Simulation summary

Compound, Symmetry, Method, Result
Zr₃MgC, Cmcm, DFT (r2SCAN), distance between the nearest zirconium and carbon atoms 2.28 angstrom; distance between the nearest magnesium and zirconium atoms 3.07 angstrom
Be₂CuF₆, C2/c, r2SCAN+U, distance between the nearest beryllium and fluorine atoms 1.54 angstrom; distance between the nearest copper and fluorine atoms 1.89 angstrom
C₄H₁₇B₁₁, P2₁/m, r2SCAN+rVV10, distance between the nearest carbon and hydrogen atoms 1.09 angstrom; distance between the nearest hydrogen and boron atoms 1.18 angstrom; shortest C–C bond length 1.43 angstrom
PuFr₄O₅, I4, r2SCAN+rVV10, distance between the nearest plutonium and oxygen atoms 1.99 angstrom; distance between the nearest francium and oxygen atoms 2.96 angstrom
TiTaCo, Fddd, DFT (r2SCAN), shortest Co–Co bond length 2.48 angstrom; distance between the nearest titanium and cobalt atoms 2.52 angstrom; distance between the nearest tantalum and cobalt atoms 2.57 angstrom
GdOsB4, Pbam, DFT (r2SCAN), shortest B–B bond length 1.71 angstrom; distance between the nearest osmium and boron atoms 2.26 angstrom; distance between the nearest gadolinium and boron atoms 2.66 angstrom
Gd₂PbO₂, I4/mmm, DFT (r2SCAN), distance between the nearest gadolinium and oxygen atoms 2.25 angstrom; distance between the nearest lead and gadolinium atoms 3.65 angstrom
Tl2PbNpCl8, P2/m, r2SCAN+U, distance between the nearest neptunium and chlorine atoms 2.57 angstrom; distance between the nearest lead and chlorine atoms 2.82 angstrom; distance between the nearest thallium and chlorine atoms 3.00 angstrom
Al₄Ni₅Zr, P4/mmm, DFT (r2SCAN), distance between the nearest nickel and aluminum atoms 2.45 angstrom; distance between the nearest zirconium and nickel atoms 2.80 angstrom
BiScSe3, R3m, r2SCAN+rVV10, distance between the nearest scandium and selenium atoms 2.64 angstrom; distance between the nearest bismuth and selenium atoms 2.80 angstrom
LaNpO₆H₂, P-1, DFT (r2SCAN), distance between the nearest oxygen and hydrogen atoms 0.97 angstrom; distance between the nearest neptunium and oxygen atoms 1.90 angstrom; distance between the nearest lanthanum and oxygen atoms 2.40 angstrom
Cu3Mo2O10, P21/c, DFT (r2SCAN), distance between the nearest molybdenum and oxygen atoms 1.72 angstrom; distance between the nearest copper and oxygen atoms 1.81 angstrom
Zr₂MgSc₈, C2/m, DFT (r2SCAN), distance between the nearest scandium and zirconium atoms 3.15 angstrom; shortest Sc–Sc bond length 3.19 angstrom; distance between the nearest scandium and magnesium atoms 3.29 angstrom
Mn₄AgLa₃O₁₂, P2, r2SCAN+U, distance between the nearest manganese and oxygen atoms 1.91 angstrom; distance between the nearest silver and oxygen atoms 2.46 angstrom; distance between the nearest lanthanum and oxygen atoms 2.46 angstrom
In₂CeTlBr₆, R3, r2SCAN+U, distance between the nearest cerium and bromine atoms 2.91 angstrom; distance between the nearest indium and bromine atoms 3.23 angstrom; distance between the nearest thallium and bromine atoms 3.27 angstrom
Ti6IrC4, Cmcm, DFT (r2SCAN), distance between the nearest titanium and carbon atoms 2.06 angstrom; distance between the nearest titanium and iridium atoms 2.48 angstrom
AlNi, C2/m, DFT (r2SCAN), distance between the nearest nickel and aluminum atoms 2.44 angstrom
CsNaUCl6, P-31c, r2SCAN+U, distance between the nearest uranium and chlorine atoms 2.64 angstrom; distance between the nearest sodium and chlorine atoms 2.81 angstrom; distance between the nearest cesium and chlorine atoms 3.50 angstrom
Sn₄Ga₃CuSr₂, P-4m2, DFT (r2SCAN), distance between the nearest gallium and tin atoms 2.66 angstrom; distance between the nearest copper and tin atoms 2.75 angstrom; distance between the nearest strontium and copper atoms 3.46 angstrom
NaLi3NiTeO6, C2, r2SCAN+U, distance between the nearest tellurium and oxygen atoms 1.93 angstrom; distance between the nearest lithium and oxygen atoms 2.02 angstrom; distance between the nearest nickel and oxygen atoms 2.09 angstrom; distance between the nearest sodium and oxygen atoms 2.25 angstrom
In₂CdBaCl₆, R-3, r2SCAN+rVV10, distance between the nearest cadmium and chlorine atoms 2.61 angstrom; distance between the nearest barium and chlorine atoms 3.05 angstrom; distance between the nearest indium and chlorine atoms 3.06 angstrom
C₂₂H₂₆O₆S, Amm2, r2SCAN+rVV10, distance between the nearest hydrogen and oxygen atoms 0.97 angstrom; distance between the nearest carbon and hydrogen atoms 1.08 angstrom; shortest C–C bond length 1.21 angstrom; distance between the nearest carbon and oxygen atoms 1.44 angstrom; distance between the nearest oxygen and sulfur atoms 1.45 angstrom
GaZn₂Sr₂, C2/c, DFT (r2SCAN), distance between the nearest zinc and gallium atoms 2.69 angstrom; distance between the nearest strontium and zinc atoms 3.20 angstrom
SnAu₅Sb₂, P2₁/m, DFT (r2SCAN), distance between the nearest gold and antimony atoms 2.76 angstrom; distance between the nearest gold and tin atoms 2.78 angstrom